Calculations on GaCo2Mg in P4/mmm with DFT (r2SCAN) (remark: With all its spins parallel, the crystal lies 54 meV per spin above this order in r2SCAN, which is far less than in the model. So its spins don't follow the model, and none of these values can be relied on) yield a Curie Weiss temperature of -956 K.
With DFT (r2SCAN), we obtain for Hf3Cr2In3 in Immm (spins alternating (110) planes) a net magnetic moment of 0.0 μB per atom.
Calculations on HfBa2O2S2 in I4/mmm (at 300 K) with DFT (r2SCAN) yield a median speed (heat carriers along the best direction) of 1.8 km/s and a median lifetime (heat carriers along the best direction) of 4.0 ps.
Calculations on MnFe2B4 in Immm with DFT (r2SCAN) yield an elastic constant (C44) of 200 GPa, an elastic constant (C55) of 170 GPa and an elastic constant (C66) of 182 GPa.
Calculations on CaSb2S4 in C2 with r2SCAN and r2SCAN+rVV10 (remark: signs depend on the cell's orientation) yield an electrons' part of the Pockels coefficient (r63) of 0.39 pm/V, an electrons' part of the Pockels coefficient (r41) of 0.40 pm/V, an electrons' part of the Pockels coefficient (r22) of -0.97 pm/V, an electrons' part of the Pockels coefficient (r32) of 0.44 pm/V, an electrons' part of the Pockels coefficient (r12) of -0.40 pm/V and an electrons' part of the Pockels coefficient (r61) of -0.56 pm/V.
With DFT (r2SCAN), we obtain for AlZnPd6 in Cmmm a wavelength (dip in reflectance) of 650 nm and a reflectance (dip in reflectance) of 56 %.
Calculations on SnPdTe in Pca2_1 with DFT (r2SCAN) yield a colour CIELAB (L*) of 81, a colour CIELAB (a*) of 1, a colour CIELAB (b*) of 0.00 and a colour CIELAB (C*) of 1.
Calculations on UIBr3 in C2/m with r2SCAN+rVV10 shifted to the HSE06 gap yield a refractive index at 589 nm (at 43° from c) of 2.03, a refractive index at 589 nm (along b) of 2.08 and a refractive index at 589 nm (at 37° from a) of 2.23.
With r2SCAN with HSE06 band edges, we obtain for S on the F site in TiLiF5 in C2/c (site 4e at 0 0.93 0.25) (remark: further charges may be stable) a zero phonon line (hole capture at charge -1) of 4.29 eV, a relaxation energy (hole capture at charge -1) of 1.64 eV, a mean phonon energy (hole capture at charge -1) of 54 meV, a lower bound on the Huang Rhys factor (hole capture at charge -1) of 30.7, a classical barrier to nonradiative capture (hole capture at charge -1) of 1.07 eV and an emission peak if radiative (hole capture at charge -1) of 2.65 eV.
Calculations on LiBO4H4 in Pbca with DFT (r2SCAN) yield a rms displacement at 298 K (B, a) of 0.092 Å, a rms displacement at 298 K (B, b) of 0.102 Å, a rms displacement at 298 K (B, c) of 0.093 Å, a rms displacement at 298 K (O, a) of 0.107 Å, a rms displacement at 298 K (O, b) of 0.120 Å and a rms displacement at 298 K (O, c) of 0.112 Å.
With r2SCAN+U, we obtain for KRa2Cr2F11 in I4/mmm an energy above hull of 19 meV/atom, a density of 4.80 g/cm³ and a formation energy with spin-orbit coupling of -3.501 eV/atom.
Calculations on C16H8F2N2O2 in P2_1/c with r2SCAN+rVV10 shifted to the HSE06 gap yield a calculated onset above band gap of 0.10 eV, an onset of direct absorption at 10 per μm of 1.56 eV and an efficiency of an ideal solar cell 0.5 μm thick by direct absorption of 23.4 %.
With r2SCAN+rVV10, we obtain for amorphous Hf0.44Y0.35Ti0.21O1.82 (remark: a learned potential made the glass) a harmonic heat capacity (100 K) of 0.148 J/(g K), a harmonic heat capacity (150 K) of 0.226 J/(g K), a harmonic heat capacity (200 K) of 0.286 J/(g K), a harmonic heat capacity (250 K) of 0.330 J/(g K), a harmonic heat capacity (300 K) of 0.362 J/(g K) and a harmonic heat capacity (400 K) of 0.402 J/(g K).
Calculations on GaNiNb in F-43m with DFT (r2SCAN) yield a largest shear thickness coupling k2 of 0.0 %, a largest clamped film e31f of 0.13 C/m² and a largest harvesting figure of 0.05 GPa.
Calculations on AlSrB3O7 in Cmme with DFT (r2SCAN) yield a hole mass (along a) of 0.79 m_e, a hole mass (along c) of 5.3 m_e and a hole mass (along b) of 8.0 m_e.
With r2SCAN+rVV10, we obtain for Pm-3m ErMg(100) on Fddd TiGe2(010) a work of separation of 2.83 J/m², a shortest distance across of 2.75 Å and a contact potential of -1.55 eV.